First-principles data

| formula | symmetry | case | method | remark | result |
|---|---|---|---|---|---|
| R-3c NdAlO3(10-14) on Pm-3m LaAlO3(110) | - | - | r2SCAN+rVV10 with HSE06 band edges | 4f levels left out | VBO (NdAlO₃ relative to LaAlO₃) 0.00946 eV; CBO (NdAlO₃ relative to LaAlO₃) 0.817 eV |
| C₁₉H₁₂Cl₂N₂O₄ | P1̄ | - | r2SCAN+rVV10 | - | average Bader volume of C 10.1 Å3; average Bader volume of H 5.8 Å3; average Bader volume of O 16.1 Å3; average Bader volume of N 11.3 Å3; average Bader volume of Cl 30.4 Å3 |
| Ag₃F₇Sn | R3m | - | PET-MAD-S 1.6 (machine-learned potential) | - | ΔEf -1.89 eV/atom |
| GdO₃Ru perovskite | - | - | r2SCAN meta-GGA | - | Vzz at the Gd nucleus -14.8 ×10²¹ V/m²; asymmetry parameter of the electric field gradient at Gd 0.02; unsigned quadrupole coupling constant (QCC) of Gd 455 MHz; highest nuclear quadrupole resonance frequency of gadolinium 228 MHz; Vzz at the Ru nucleus -12.0 ×10²¹ V/m²; asymmetry parameter of the electric field gradient at Ru 0.68 |
| Yb(CH₃ON)₂(HCO₂)₃ | C2 | - | r2SCAN meta-GGA | - | energy above hull (E_hull) 120 meV per atom; cohesive energy of the solid 4.75 eV/atom; volumetric mass density 2.73 g cm⁻³; DFT+SOC formation energy -1.016 eV/atom |
| SSe₂Zn₃ | Cc | free carriers (electrons) | HSE06+SOC | - | Seebeck coefficient at 300 K and a carrier concentration of 1e+18 cm⁻³ -258 μV/K; Seebeck coefficient at 300 K and a carrier concentration of 1e+19 cm⁻³ -96 μV/K; Seebeck coefficient at 300 K and a carrier concentration of 1e+20 cm⁻³ -25 μV/K |
| HfMg₂Y₃ | P4/mmm | - | rMS-RPBEl | - | density of states within about 0.2 eV of the Fermi energy 0.917 states/eV per atom |
| HgO | P3₂21 | Tl substituting for Hg, 1 in 12 | r2SCAN+rVV10 | doubtful | ΔE_sub -0.20 eV |